First-principles data

- ullmannite-type PdSbTe: DFT-r2SCAN bulk resistivity at room temperature 28.9 μΩ·cm
- YPt<sub>2</sub>Sn [P6<sub>3</sub>/mmc]: PBEsol+SOC bulk resistivity at room temperature 21.0 μΩ·cm
- LaCuP [P63/mmc], on the lattice of LaRhP: DFT-r2SCAN bulk resistivity at room temperature 67.7 μΩ·cm
- SmPdSb2 [P4/nmm]: DFT-r2SCAN bulk resistivity at room temperature 53.0 μΩ·cm
- MgZnAl [Imma]: DFT-r2SCAN bulk resistivity at room temperature 9.1 μΩ·cm
- Ni<sub>3</sub>PdZn<sub>4</sub> [I4/mmm]: DFT-PBEsol bulk resistivity at room temperature 4.1 μΩ·cm
- Ir2RhZn [I-4m2]: DFT-r2SCAN bulk resistivity at room temperature 9.9 μΩ·cm
- BaAgGe<sub>3</sub> [I4mm]: DFT-PBEsol bulk resistivity at room temperature 16.4 μΩ·cm
- AuPt<sub>3</sub> [Pmmm], constrained to the RhPt<sub>3</sub> lattice: DFT-r2SCAN bulk resistivity at room temperature 9.2 μΩ·cm
- CaIr<sub>2</sub>B<sub>2</sub> [Fddd], constrained to the SrIr<sub>2</sub>B<sub>2</sub> lattice: DFT-r2SCAN bulk resistivity at room temperature 34.4 μΩ·cm
- VTiSi [P4/nmm]: DFT-r2SCAN bulk resistivity at room temperature 30.2 μΩ·cm
- LaPtCuGa [R3m]: DFT-PBEsol bulk resistivity at room temperature 30.1 μΩ·cm
- Zr<sub>3</sub>CdC [Pm-3m], constrained to the Zr<sub>3</sub>InC lattice: DFT-PBEsol bulk resistivity at room temperature 32.8 μΩ·cm
- HoNiGe<sub>3</sub> [Cmmm]: DFT-r2SCAN bulk resistivity at room temperature 29.0 μΩ·cm
- BaAuGe3 [I4mm]: PBEsol+SOC bulk resistivity at room temperature 19.0 μΩ·cm
- YCu2Sn [Fm-3m]: DFT-r2SCAN bulk resistivity at room temperature 14.0 μΩ·cm
- Ni<sub>2</sub>AuSn [Cmcm]: DFT-r2SCAN bulk resistivity at room temperature 14.1 μΩ·cm
- Y<sub>6</sub>Mg<sub>23</sub>Ga [Fm-3m]: DFT-r2SCAN bulk resistivity at room temperature 50.0 μΩ·cm
- GeSbTe<sub>3</sub> [R3m]: PBEsol+SOC bulk resistivity at room temperature 33.0 μΩ·cm
- TaTiN<sub>2</sub> [P321], constrained to the TaMoN<sub>2</sub> lattice: DFT-PBEsol bulk resistivity at room temperature 40.5 μΩ·cm
- Ti<sub>5</sub>Ru<sub>4</sub>Zn [P4/mmm]: DFT-r2SCAN bulk resistivity at room temperature 16.0 μΩ·cm
- SrTi<sub>2</sub>N<sub>3</sub> [Immm]: DFT-r2SCAN bulk resistivity at room temperature 45.1 μΩ·cm
- Y2ZrInO [P4/mmm, #123]: DFT-PBEsol bulk resistivity at room temperature 47.6 μΩ·cm
- V4GaGeC2 [P-6m2]: DFT-r2SCAN bulk resistivity at room temperature 21.2 μΩ·cm
- MgPt3Ga3 [R3m]: DFT-r2SCAN bulk resistivity at room temperature 17.0 μΩ·cm
- Pt<sub>5</sub>ZnP [P4/mmm]: PBEsol+SOC bulk resistivity at room temperature 27.0 μΩ·cm
- Zr<sub>4</sub>GeC<sub>2</sub>P [P-6m2]: DFT-PBEsol bulk resistivity at room temperature 31.4 μΩ·cm
- ScNi2 [Fd-3m]: DFT-PBEsol bulk resistivity at room temperature 27.8 μΩ·cm
- Y<sub>2</sub>Sn<sub>5</sub> [Pmmn]: DFT-r2SCAN bulk resistivity at room temperature 26.0 μΩ·cm
- Ba<sub>2</sub>SrIn<sub>2</sub> [P-3m1]: DFT-r2SCAN (remark: doubtful) bulk resistivity at room temperature 111.8 μΩ·cm
- HfSn [P213]: PBEsol+SOC bulk resistivity at room temperature 130.0 μΩ·cm
- Ta<sub>2</sub>Ge [I4/mcm]: DFT-PBEsol bulk resistivity at room temperature 55.1 μΩ·cm [experiment: Ta2Ge (phase not stated): resistivity = 330 μΩ cm (298 K)]